Calculated properties

With HISS, we obtain for SnSiTe3 (P-31m, #162) a computed bandgap energy E_g from HISS of 0.00 eV.